Calculated properties

DFT-HSE06 predicts that Al<sub>7</sub>AsSb<sub>6</sub> [I-4m2] has a unit cell volume of 794.6 Å³ and a number of atoms in the cell of 28.
DFT-r2SCAN gives TaSc<sub>2</sub>BiO<sub>8</sub> [Cmmm] a unit cell volume (24 atoms) of 296.9 Å³.
DFT-r2SCAN gives BaAs2P [C2/m] a cell volume of 435.2 Å³ and a number of atoms in the cell of 16.
PET-MAD-S 1.6 (machine-learned potential) predicts that Mo<sub>2</sub>Ta [Fmmm] has a unit cell volume (12 atoms) of 196.8 Å³.
DFT-HSE06 gives SrYIr4 [F-43m] a volume of the conventional unit cell of 436.7 Å³, a number of formula units Z of 4 and a volume per atom of 18.20 Å³.
r2SCAN+rVV10 gives RuSnPd<sub>2</sub>Te<sub>6</sub> [Pnma] a volume of the unit cell of 982.4 Å³ and a number of atoms in the cell of 40.
r2SCAN+SOC gives PtCu2Al [P2/m] a volume of the conventional unit cell (Z = 1) of 52.53 Å³.
MACE-MPA-0 (machine-learned potential) predicts that Al<sub>4</sub>Ni<sub>3</sub>Co [Pm] has a unit cell volume (Z = 1) of 97.36 Å³.